First-principles data

Formula, Theory, Unrelaxed interfacial cleavage energy [J m-2], Height of the monolayer above the substrate surface [Å], WF of the contact [eV], Vacuum level (VL) shift due to the added sheet [eV]
1L-HfS₂ contacted by NiSi₂(111), r²SCAN+rVV10, 0.375, 2.86, 4.64, 0.548
1L-MoTe₂ contacted by Ti₂CCl₂, r²SCAN+rVV10, 0.272, 3.621, 4.477, 0.075
1L-WSi₂N₄ contacted by Ru(101̄1), r²SCAN+rVV10, 0.614, 2.59, 5.10, -1.62
1L-PbI₂ contacted by Mo(111), r²SCAN+rVV10, 0.755, 2.008, 4.140, -0.438